CaY2In [P4/mmm] was studied in r2SCAN meta-GGA, where its electrons per atom (filled shells, Y 4d) equals 2.1, its band centre from the Fermi level (filled shells, Y 4d) equals -1.18 eV, its electrons per atom (filled shells, In 5s) equals 1.3, its band centre from the Fermi level (filled shells, In 5s) equals -5.53 eV, its electrons per atom (filled shells, In 5p) equals 2.9 and its band centre from the Fermi level (filled shells, In 5p) equals -1.52 eV.

Zn3CoSc2 [R-3m] was studied in r2SCAN meta-GGA, where its electrons per atom (filled shells, Sc 3d) equals 2.1, its band centre from the Fermi level (filled shells, Sc 3d) equals -1.60 eV, its electrons per atom (filled shells, Co 3d) equals 7.9, its band centre from the Fermi level (filled shells, Co 3d) equals -1.96 eV, its electrons per atom (filled shells, Zn 3d) equals 9.9 and its band centre from the Fermi level (filled shells, Zn 3d) equals -7.39 eV.

In4Y2LaCa [R-3m] was studied in r2SCAN meta-GGA, where its electrons per atom (filled shells, La 5d) equals 2.4, its band centre from the Fermi level (filled shells, La 5d) equals -2.03 eV, its electrons per atom (filled shells, La 4f) equals 0.1, its band centre from the Fermi level (filled shells, La 4f) equals -1.13 eV, its electrons per atom (filled shells, Y 4d) equals 2.0 and its band centre from the Fermi level (filled shells, Y 4d) equals -1.94 eV.

Mg5AuZn4 [P4/mmm] was studied in r2SCAN meta-GGA, where its electrons per atom (filled shells, Au 5d) equals 9.8, its band centre from the Fermi level (filled shells, Au 5d) equals -5.30 eV, its electrons per atom (filled shells, Zn 3d) equals 10 and its band centre from the Fermi level (filled shells, Zn 3d) equals -7.70 eV.

MnAg2Au [I4/mmm] was studied in r2SCAN meta-GGA, where its electrons per atom (filled shells, Mn 3d) equals 5.4, its band centre from the Fermi level (filled shells, Mn 3d) equals -3.67 eV, its electrons per atom (filled shells, Ag 4d) equals 9.8, its band centre from the Fermi level (filled shells, Ag 4d) equals -5.01 eV, its electrons per atom (filled shells, Au 5d) equals 9.7 and its band centre from the Fermi level (filled shells, Au 5d) equals -4.80 eV.

YbCmSe3 [Cmcm] was studied in r2SCAN+rVV10, where its electrons per atom (filled shells, Yb 5d) equals 1.9, its electrons per atom (filled shells, Yb 4f) equals 13.4, its band centre from the Fermi level (filled shells, Yb 4f) equals -1.36 eV, its electrons per atom (filled shells, Cm 6d) equals 1.9, its electrons per atom (filled shells, Cm 5f) equals 7.1 and its band centre from the Fermi level (filled shells, Cm 5f) equals -2.82 eV.

Within r2SCAN meta-GGA, PtIrNiHf [Pmmm] is found to have an electrons per atom (filled shells, Hf 5d) of 3.1, a band centre from the Fermi level (filled shells, Hf 5d) of -3.59 eV, an electrons per atom (filled shells, Ni 3d) of 8.8, a band centre from the Fermi level (filled shells, Ni 3d) of -1.92 eV, an electrons per atom (filled shells, Ir 5d) of 8.0 and a band centre from the Fermi level (filled shells, Ir 5d) of -2.99 eV.

SrTiV2O8 [C2/m] was studied in r2SCAN meta-GGA, where its electrons per atom (filled shells, Ti 3d) equals 1.9, its band centre from the valence band top (filled shells, Ti 3d) equals -3.29 eV, its electrons per atom (filled shells, V 3d) equals 2.9, its band centre from the valence band top (filled shells, V 3d) equals -3.05 eV, its electrons per atom (filled shells, O 2p) equals 4.8 and its band centre from the valence band top (filled shells, O 2p) equals -2.06 eV.

Within r2SCAN meta-GGA, MoTbO4Br [P-1] is found to have an electrons per atom (filled shells, Tb 5d) of 1.2, a band centre from the valence band top (filled shells, Tb 5d) of -3.94 eV, an electrons per atom (filled shells, Mo 4d) of 3.4, a band centre from the valence band top (filled shells, Mo 4d) of -5.49 eV, an electrons per atom (filled shells, O 2p) of 4.7 and a band centre from the valence band top (filled shells, O 2p) of -3.82 eV.

AgCeAs2 [P4/nmm] was studied in r2SCAN meta-GGA, where its electrons per atom (filled shells, Ce 5d) equals 2.2, its electrons per atom (filled shells, Ce 4f) equals 1.1, its band centre from the Fermi level (filled shells, Ce 4f) equals -0.42 eV, its electrons per atom (filled shells, Ag 4d) equals 9.8, its band centre from the Fermi level (filled shells, Ag 4d) equals -4.85 eV and its electrons per atom (filled shells, As 4s) equals 1.6.

Within r2SCAN meta-GGA, Sn4GaAu3Sr2 [P-4m2] is found to have an electrons per atom (filled shells, Sn 5s) of 1.5, a band centre from the Fermi level (filled shells, Sn 5s) of -7.50 eV, an electrons per atom (filled shells, Sn 5p) of 3.1 and a band centre from the Fermi level (filled shells, Sn 5p) of -3.13 eV.

Within r2SCAN meta-GGA, RuCa2Na3O6 [C2/m] is found to have an electrons per atom (filled shells, Ru 4d) of 5.6, a band centre from the valence band top (filled shells, Ru 4d) of -3.89 eV, an electrons per atom (filled shells, O 2p) of 5.2 and a band centre from the valence band top (filled shells, O 2p) of -2.17 eV.

Bi2Y6SbTe3 [C2/m] was studied in r2SCAN+rVV10, where its electrons per atom (filled shells, Y 4d) equals 2.1, its electrons per atom (filled shells, Bi 6s) equals 1.6, its band centre from the Fermi level (filled shells, Bi 6s) equals -11.58 eV, its electrons per atom (filled shells, Bi 6p) equals 3.9, its band centre from the Fermi level (filled shells, Bi 6p) equals -2.97 eV and its electrons per atom (filled shells, Sb 5s) equals 1.5.

IrRhMg2O6 [R3] was studied in r2SCAN meta-GGA, where its electrons per atom (filled shells, Rh 4d) equals 7.2, its band centre from the Fermi level (filled shells, Rh 4d) equals -2.88 eV, its electrons per atom (filled shells, Ir 5d) equals 6.5, its band centre from the Fermi level (filled shells, Ir 5d) equals -4.14 eV, its electrons per atom (filled shells, O 2p) equals 5.1 and its band centre from the Fermi level (filled shells, O 2p) equals -4.24 eV.

TiLaCaO4 [Aem2] was studied in r2SCAN+U, where its electrons per atom (filled shells, La 5d) equals 1.2, its band centre from the valence band top (filled shells, La 5d) equals -5.34 eV, its electrons per atom (filled shells, La 4f) equals 0.2, its band centre from the valence band top (filled shells, La 4f) equals -4.48 eV, its electrons per atom (filled shells, Ti 3d) equals 2.2 and its band centre from the valence band top (filled shells, Ti 3d) equals -3.87 eV.

Within r2SCAN meta-GGA, Sc6CSb2 [Fm-3m] is found to have an electrons per atom (filled shells, Sb 5p) of 4.0 and a band centre from the Fermi level (filled shells, Sb 5p) of -3.83 eV.

Within r2SCAN meta-GGA, Fe2KSe3 [Cmcm] is found to have an electrons per atom (filled shells, K 3p) of 6.0, a band centre from the valence band top (filled shells, K 3p) of -13.92 eV, an electrons per atom (filled shells, Fe 3d) of 6.4, a band centre from the valence band top (filled shells, Fe 3d) of -3.17 eV, an electrons per atom (filled shells, Se 4p) of 4.8 and a band centre from the valence band top (filled shells, Se 4p) of -2.62 eV.

Within r2SCAN meta-GGA, Zn3Ru4Nb2 [P-3m1] is found to have an electrons per atom (filled shells, Nb 4d) of 4.2, a band centre from the Fermi level (filled shells, Nb 4d) of -2.94 eV, an electrons per atom (filled shells, Ru 4d) of 7.5, a band centre from the Fermi level (filled shells, Ru 4d) of -2.50 eV, an electrons per atom (filled shells, Zn 3d) of 9.9 and a band centre from the Fermi level (filled shells, Zn 3d) of -7.19 eV.

Within r2SCAN meta-GGA, InZr2S [R3m] is found to have an electrons per atom (filled shells, S 3p) of 4.3 and a band centre from the Fermi level (filled shells, S 3p) of -6.39 eV.

Within r2SCAN meta-GGA, sodium tetratellurite (Na2Te4O9) [P-1] is found to have an electrons per atom (filled shells, Te 5s) of 1.4, a band centre from the valence band top (filled shells, Te 5s) of -8.23 eV, an electrons per atom (filled shells, Te 5p) of 1.9, a band centre from the valence band top (filled shells, Te 5p) of -4.30 eV, an electrons per atom (filled shells, O 2p) of 5.0 and a band centre from the valence band top (filled shells, O 2p) of -2.66 eV.

Cu2MgBa2 [R-3m] was studied in r2SCAN+rVV10, where its electrons per atom (filled shells, Ba 5p) equals 6.0, its band centre from the Fermi level (filled shells, Ba 5p) equals -14.45 eV, its electrons per atom (filled shells, Cu 3d) equals 9.9 and its band centre from the Fermi level (filled shells, Cu 3d) equals -3.01 eV.

Within r2SCAN+rVV10, C11H11NO3S [P-1] is found to have an electrons per atom (filled shells, N 2p) of 3.3, a band centre from the valence band top (filled shells, N 2p) of -6.20 eV, an electrons per atom (filled shells, S 3p) of 3.9 and a band centre from the valence band top (filled shells, S 3p) of -3.50 eV.

Zn4AgPd [Cmmm] was studied in r2SCAN meta-GGA, where its electrons per atom (filled shells, Pd 4d) equals 9.6, its band centre from the Fermi level (filled shells, Pd 4d) equals -3.24 eV, its electrons per atom (filled shells, Ag 4d) equals 9.9, its band centre from the Fermi level (filled shells, Ag 4d) equals -5.56 eV, its electrons per atom (filled shells, Zn 3d) equals 10 and its band centre from the Fermi level (filled shells, Zn 3d) equals -7.78 eV.

Sr3Y3ScTe8 [R-3m] was studied in r2SCAN+rVV10, where its electrons per atom (filled shells, Y 4d) equals 2.0, its electrons per atom (filled shells, Sc 3d) equals 1.7, its band centre from the Fermi level (filled shells, Sc 3d) equals -3.10 eV, its electrons per atom (filled shells, Te 5s) equals 1.7, its band centre from the Fermi level (filled shells, Te 5s) equals -12.16 eV and its electrons per atom (filled shells, Te 5p) equals 4.9.